Calculated properties

According to r²SCAN+rVV10, tetragonal Ba4CrAs4 (P4_2/nmc, #137) has a spacing between the uppermost valence band and the next one of like spin of 0.00 eV. According to DFT-r2SCAN, Sr2CoN2 (C2/m) has a spacing between the uppermost valence band and the next one of like spin of 0.08 eV. According to DFT-r2SCAN, cubic Pt2Cm2O7 (Fd-3m, #227) has a spacing between the uppermost valence band and the next one of like spin of 0.28 eV. At the DFT-r2SCAN level, rhombohedral Eu2Re6S11 (R-3c, #167) shows a spacing between the uppermost valence band and the next one of like spin of 0.00 eV and a separation of the valence-band edges of the two spin channels of 0.83 eV. At the r²SCAN+U level, rhombohedral La2ZnMnO6 (R-3, #148) shows a spacing between the uppermost valence band and the next one of like spin of 0.01 eV. According to r²SCAN+rVV10, triclinic C22H28CuN2O10 (P-1, #2) has a spacing between the uppermost valence band and the next one of like spin of 0.41 eV and a separation of the valence-band edges of the two spin channels of 0.08 eV. According to r²SCAN+U, BaZnFeF7 (P21/c) has a spacing between the uppermost valence band and the next one of like spin of 0.00 eV. According to r²SCAN+rVV10, triclinic SrAg2PuCl8 (P-1, #2) has a spacing between the uppermost valence band and the next one of like spin of 0.01 eV.